Calculated properties

Ag3Al (Imm2, no. 44) by SOGGA -> cell volume 128.2 Å³, number of formula units Z 2
Cu3PTe4 (P-43m, no. 215) by vdW-DF3-opt1 -> unit cell volume 205.3 Å³, number of formula units Z 1, volume per atom 25.66 Å³
Ga3Al2P4As (R3m) by DFT (PBEsol) -> volume of the unit cell (hexagonal axes) 621.6 Å³, number of formula units Z 3, volume per atom 20.72 Å³
MgZn5O6 (P-3m1) by WC -> unit-cell volume 114.8 Å³, number of formula units Z 1
CdMgS2 (P3m1) by PET-OMAD-S (machine-learned potential) -> unit cell volume 94.55 Å³, number of atoms in the cell 4, volume per atom 23.64 Å³
Tl2BaS2 (R-3m, no. 166) by r²SCAN+rVV10 -> unit cell volume (hexagonal axes, 15 atoms) 463.4 Å³, volume per atom 30.89 Å³
ZnAlPS (R3m, no. 160) by r2SCAN meta-GGA -> unit cell volume (hexagonal axes, 12 atoms) 240.5 Å³
Sc2CuO4 (R3m, no. 160) by DFT (PBEsol) -> unit-cell volume (hexagonal axes) 248.0 Å³, number of formula units Z 3
TiNbN2 (P3m1) by DFT (PBE) -> unit-cell volume (4 atoms) 50.81 Å³
Tc3As (C2/m, no. 12) by DFT (PBEsol) -> cell volume V 222.1 Å³, number of formula units Z 4
zb-chromium antimonide by MACE-MPA-0 (machine-learned potential) -> unit cell volume 241.9 Å³, number of atoms in the cell 8
tin disulfide (Fd-3m, no. 227) by DFT (PBE) -> cell volume V (48 atoms) 1172 Å³, volume per atom 24.42 Å³
Sr2Mg5Ag5 (Pmmm, no. 47) by SevenNet-0 (machine-learned potential) -> conventional cell volume (Z = 1) 285.6 Å³
Sc5Ge3 (P6_3/mcm, no. 193) by DFT (PBEsol) -> unit cell volume (16 atoms) 312.8 Å³
Be2HgZnTe4 (Cm) by DFT (PBEsol) -> volume of the conventional unit cell 422.2 Å³, number of formula units Z 2
Y4AsP2Te (Cmmm, no. 65) by DFT (PBEsol) -> unit cell volume (16 atoms) 382.9 Å³